Task: estimate the LDA result for Li<sub>2</sub>HfI<sub>6</sub> (P-31m).
Answer: second-order elastic constant C<sub>13</sub> 8.01 GPa, second-order elastic constant C<sub>33</sub> 33.24 GPa, second-order elastic constant C<sub>44</sub> 8.59 GPa and ν<sub>VRH</sub> 0.244

Q: What does PBEsol give for CsLaIn<sub>2</sub>Cl<sub>6</sub> (R3)?
A: The second-order elastic constant C<sub>13</sub> is 9.94 GPa, the second-order elastic constant C<sub>33</sub> is 10.30 GPa, the second-order elastic constant C<sub>44</sub> is 4.07 GPa, the ν<sub>VRH</sub> is 0.424, the aggregate compressional wave velocity V<sub>P</sub> is 2.122 km/s and the shear sound speed (polycrystalline) is 0.771 km/s.

Q: What does PBEsol give for Ti<sub>2</sub>TaRh (P4/mmm)?
A: The second-order elastic constant C<sub>13</sub> is 138.6 GPa, the second-order elastic constant C<sub>33</sub> is 230.6 GPa, the second-order elastic constant C<sub>44</sub> is 95.65 GPa, the direction-averaged Drude plasma frequency is 4.850 eV, the ω<sub>p</sub> (basal plane) is 5.410 eV and the intraband plasma energy for polarisation parallel to the c axis is 3.468 eV.

Q: What does PBEsol give for Pd<sub>2</sub>CuIn (P4/mmm)?
A: The second-order elastic constant C<sub>13</sub> is 137.5 GPa, the second-order elastic constant C<sub>33</sub> is 215.3 GPa, the second-order elastic constant C<sub>44</sub> is 87.10 GPa, the ν<sub>VRH</sub> is 0.325, the aggregate compressional wave velocity V<sub>P</sub> is 4.784 km/s and the shear sound speed (polycrystalline) is 2.436 km/s.

Q: What does PBEsol give for Nb<sub>2</sub>MnSi<sub>2</sub> (P4/mbm) (remark: not the ground state)?
A: The second-order elastic constant C<sub>13</sub> is 158.5 GPa, the second-order elastic constant C<sub>33</sub> is 299.9 GPa, the second-order elastic constant C<sub>44</sub> is 160.7 GPa, the maximum spin magnetic moment on a single atom is 2.294 μB, the ν<sub>VRH</sub> is 0.245 and the aggregate compressional wave velocity V<sub>P</sub> is 7.129 km/s.

Task: estimate the r²SCAN result for RbAlSbH (P6<sub>3</sub>mc).
Answer: second-order elastic constant C<sub>13</sub> 11.72 GPa, second-order elastic constant C<sub>33</sub> 43.02 GPa, second-order elastic constant C<sub>44</sub> 16.58 GPa, ν<sub>VRH</sub> 0.229, aggregate compressional wave velocity V<sub>P</sub> 3.909 km/s and shear sound speed (polycrystalline) 2.316 km/s